Calculated properties

According to rev-vdW-DF2, Pb5Se6 [R-3m] has a conventional cell volume (hexagonal axes, Z = 3) of 946.0 Å³.
According to PBEsol, K5CuSbAs [R3m] has a conventional cell volume (hexagonal axes, Z = 3) of 781.3 Å³.
According to PBEsol, Cd5HgSe2Te4 [C2] has a conventional cell volume (24 atoms) of 771.5 Å³ and a volume per atom of 32.14 Å³.
At the r²SCAN level, GdSiPN4 [I-4] shows a conventional cell volume (Z = 2) of 171.2 Å³.
According to HSE06, In2Ga5N6Sb [R3m] has a conventional cell volume (hexagonal axes, 42 atoms) of 620.6 Å³ and a volume per atom of 14.78 Å³.
At the SCAN+rVV10 level, LaSb [P4/mmm] shows a conventional cell volume (Z = 1) of 59.63 Å³.
According to HSE06, MgBeC [F-43m] has a conventional cell volume of 118.1 Å³ and a number of formula units Z of 4.
At the r2SCAN+U level, Ca3Ni2O7 [Cmc21] shows a conventional cell volume of 525.6 Å³ and a number of atoms in the cell of 48.
According to PBEsol, cubic Laves phase SrIr2 has a conventional cell volume (24 atoms) of 446.0 Å³ and a volume per atom of 18.58 Å³.
At the PET-OMAD-S (machine-learned potential) level, ZnLu2S4 [Fd-3m] shows a conventional cell volume (56 atoms) of 1219 Å³ and a volume per atom of 21.77 Å³.
At the r²SCAN level, CuBe2GaTe4 [I-4] shows a conventional cell volume (16 atoms) of 398.7 Å³.
According to r²SCAN, MoCo3Ni3 [P21/m] has a conventional cell volume of 626.6 Å³, a number of formula units Z of 8 and a volume per atom of 11.19 Å³.
According to r²SCAN, SrLaCuO4 [I4mm] has a conventional cell volume (Z = 2) of 183.5 Å³.
At the SevenNet-0 (machine-learned potential) level, K2IrCl2Br4 [C2/m] shows a conventional cell volume (18 atoms) of 571.2 Å³ and a volume per atom of 31.73 Å³.
At the r²SCAN level, ScTa2Os4IrB2 [P4/mbm] shows a conventional cell volume (Z = 2) of 271.0 Å³.
At the PBEsol level, LiCdPTe4 [I-4] shows a conventional cell volume (Z = 2) of 451.9 Å³.